r2SCAN+rVV10 shifted to the HSE06 gap predicts that Cs2Au2SnS4 (Fddd) has a long-wavelength refractive index of 2.25, a high-frequency dielectric constant of 5.04, a real part of the complex refractive index at 589 nm of 2.37, a long-wavelength birefringence of 0.106, a birefringence at 589 nm of 0.131 and a Vd of 13.
r2SCAN+rVV10 gives SrPtBi2 (Cmmm) a lightness in the CIE L*a*b* color space of 74, a color coordinate a* of -1, a colour coordinate b* of 4 and a C*ab of 5.
DFT-r2SCAN predicts that Hf3Ti3GeSi2 (P-62m) has a 11 component of the elastic stiffness tensor in Voigt notation of 280 GPa, a 12 component of the elastic stiffness tensor in Voigt notation of 77.8 GPa, a 13 component of the elastic stiffness tensor in Voigt notation of 106 GPa, a 33 component of the elastic stiffness tensor in Voigt notation of 208 GPa and a 44 component of the elastic stiffness tensor in Voigt notation of 116 GPa.
DFT-HSE06 gives a native O interstitial in amorphous niobium-oxygen (28.6 at.% Nb and 71.4 at.% O) (mean across sites) (remark: this method failed its lab check; a learned potential made the glass) an effective Hubbard U in charge state 0 of 0.94 eV and an effective Hubbard U in charge state -1 of -1.26 eV.
DFT-HSE06 predicts that interstitial H in CsBa2Ta3O10 (P4/mmm) has a transition level ε(0/+) measured from the VBM of 3.38 eV and a donor ionization energy (0/+) of 0.00 eV.
r2SCAN+rVV10 predicts that Co2MnGe(100) deposited on LaPt2(100), lattice match 2 has a work of separation of 3.53 J m-2, a minimum interfacial distance of 2.57 Å and a contact potential difference Φ(film) − Φ(substrate) of 0.322 eV.
DFT-r2SCAN gives MnIrSi (Pnma) a 11 component of the elastic stiffness tensor in Voigt notation of 249 GPa, a 12 component of the elastic stiffness tensor in Voigt notation of 102 GPa, a 13 component of the elastic stiffness tensor in Voigt notation of 119 GPa, a 22 component of the elastic stiffness tensor in Voigt notation of 287 GPa, a 23 component of the elastic stiffness tensor in Voigt notation of 158 GPa and a 33 component of the elastic stiffness tensor in Voigt notation of 372 GPa.
DFT-r2SCAN predicts that Sr4Ca5 (I4/mmm) has a volume magnetization μ0M of 0.036 T and a spin polarisation P(EF) of -20 %.
DFT-HSE06 predicts that AgNiTiS3 (P21/m) has a theoretical VBM–CBM gap of 1.05 eV.
DFT-r2SCAN predicts that BaScBS4 (P21/m) has an electron occupation of the 5p subshell per barium atom of 6.0, a VBM-referenced center of mass of the occupied Ba 5p partial DOS of -12.85 eV, an electron occupation of the 3d subshell per scandium atom of 1.5, an electron occupation of the 2p subshell per boron atom of 2.3, an electron occupation of the 3p subshell per sulfur atom of 4.8 and a VBM-referenced center of mass of the occupied S 3p partial DOS of -2.74 eV.
DFT-r2SCAN predicts that Rh2Al5(10-10) (P6_3/mmc) (half a plane of Al termination above Al) has a surface energy per unit area of 1.61 J m-2.
DFT-HSE06 gives Sn on In's site next to Zn on In's site in zinc-blende InP (F-43m) a defect magnetic moment μ in the q = 0 state of 0 μ_B.
r2SCAN+rVV10 predicts that C11H17NO3 (P1) has a K/μ of 1.81, a speed of longitudinal sound waves of 3.87 km s⁻¹, a transverse wave speed cT of 2.18 km s⁻¹, an average sound velocity of 2.43 km s⁻¹, a Debye temperature θD of 357 K and a glass limit of κ_lat of 1.1 W/mK.
PET-OMAD-S (machine-learned potential) predicts that ordered AlP0.6Sb0.4 (I-4m2) has a mean atomic volume of 23.6 Å3/atom.
DFT-r2SCAN gives H-terminated diamond(001) contacted by WIr3 an interfacial energy per unit area (γ_int) of 3.39 J m-2.
DFT-r2SCAN predicts that MnPtS2O8 (C2/m) (remark: doubtful: a missing or small moment may come from starting with too little spin, or none) has a magnetic moment per atom of 0.42 μ_B/atom.
DFT-r2SCAN predicts that LiMnTe2 (P-31m) has a magnetic moment per atom of 1.01 μ_B/atom.
DFT-r2SCAN predicts that a (110) film of Ta5Nb4Pt (about 9 Å thick ({110} on the underlying cubic axes), with V for the outermost Nb) has an electron work function of 4.58 eV.
DFT-PBEsol predicts that InAl2NP2 (Imm2) has a frequency of the lowest Γ-point optical mode (negative values denote imaginary frequencies) of 121.8 cm-1.
DFT-r2SCAN predicts that Sm2C2Te (C2/c) has a ΔEf of -0.93 eV atom⁻¹.
optB88-vdW predicts that ZrV2SiC4 (P3m1) has a N(E) within ~0.2 eV of EF of 0.708 states/eV per atom.
r2SCAN+U predicts that U3F12·H2O (Cm) has an elastic shear modulus of 40.0 GPa, a modulus of elasticity of 103 GPa, a Poisson's ratio of 0.29, a crystal density of 6.63 g/cm^3, a bulk modulus B of 81.1 GPa and a universal elastic anisotropy index of 0.57.
r2SCAN+rVV10 predicts that NaLiPaTe3 (Cmcm) has a magnitude of the spin contribution to the protactinium magnetic moment in the presence of SOC of 0.98 μ_B.
r2SCAN+rVV10 predicts that C12H18Cl4N2 (P-1) has an electron effective mass mn* (density of states) of 7.9 m_e, a NC (300 K) of 5.5e+20 per cm³, an energy distance from the lowest conduction band to the next of 0.00 eV, a mh* of 5.8 m_e, a mdh* of 7.4 m_e and an effective density of states for holes at T = 300 K of 5.1e+20 per cm³.
DFT-PBEsol predicts that La4Ni3O10 (Cmce) has a ΔEf of -2.44 eV atom⁻¹.
DFT-r2SCAN gives Mn3NiP4 (Pm) a 44 component of the elastic stiffness tensor in Voigt notation of 107 GPa, a 55 component of the elastic stiffness tensor in Voigt notation of 131 GPa, a 66 component of the elastic stiffness tensor in Voigt notation of 130 GPa, a 15 component of the elastic stiffness tensor in Voigt notation of 9.2 GPa, a 25 component of the elastic stiffness tensor in Voigt notation of 0.5 GPa and a 35 component of the elastic stiffness tensor in Voigt notation of 3.3 GPa.
EAM (force field) gives MoAg3 (Pmmm) (remark: doubtful: it relaxed to a cell whose proportions differ from the given one's by over 8%) a mean atomic volume of 17.3 Å3/atom.
DFT-r2SCAN gives Sr2TaPt7P3 (I-4m2) an average imaginary part of the interband relative permittivity (800–2500 nm) of 25.
DFT-HSE06 predicts that potassium tritelluride(210) (Pnma) (KTe termination above Te, from the bulk band edges) has a surface IP of 4.29 eV.
DFT-r2SCAN predicts that V4W5Mo4 (C2/m) has an electron occupation of the 3d subshell per vanadium atom of 3.9, a band center ε_3d − EF of occupied V states of -1.55 eV, an electron occupation of the 5d subshell per tungsten atom of 4.9, a band center ε_5d − EF of occupied W states of -2.74 eV, an electron occupation of the 4d subshell per molybdenum atom of 5.3 and a band center ε_4d − EF of occupied Mo states of -2.60 eV.
DFT-r2SCAN predicts that Ca3MgTe4 (R-3m) (temperature: 300) has a lattice thermal conductivity along the c axis at 300 K (BTE, r2SCAN) of 3.62 W/mK.
r2SCAN+rVV10 predicts that AuGaI3Br (P1) has an in-plane electron effective mass of 0.80 m_e, an electron effective mass mn* (density of states) of 0.83 m_e, a NC (300 K) of 1.9e+19 per cm³, an energy distance from the lowest conduction band to the next of 0.88 eV, a mh* of 1.2 m_e and an in-plane effective mass of holes of 0.84 m_e.